Computed values

r²SCAN gives trigonal NiIrSn2 (space group P-3m1) a cell volume V of 73.24 Å³ and a number of atoms in the cell of 4.
GGA-PBE gives trigonal In2GaP3 (space group P3m1) a cell volume V (Z = 2) of 299.3 Å³.
MS2 predicts that Pt (space group Fm-3m) has a cell volume V (4 atoms) of 59.64 Å³.
AM05 gives triclinic ordered Sn0.0625Ge0.3125Si0.625 (space group P1) a cell volume V of 351.7 Å³ and a number of atoms in the cell of 16.
AM05 gives cubic Fe6AlInC2 (space group Fm-3m) a cell volume V of 425.3 Å³, a number of formula units Z of 4 and a volume per atom of 10.63 Å³.
GGA-PBE gives rhombohedral Ga3Al2Sb5 (space group R3m) a cell volume V (hexagonal axes) of 903.1 Å³ and a number of formula units Z of 3.
r²SCAN predicts that Sc2Pt3 (space group Fdd2) has a cell volume V (40 atoms) of 696.0 Å³.
MACE-MPA-0 (machine-learned potential) predicts that monoclinic KO3Cl (space group P2_1/m) has a cell volume V (10 atoms) of 191.4 Å³.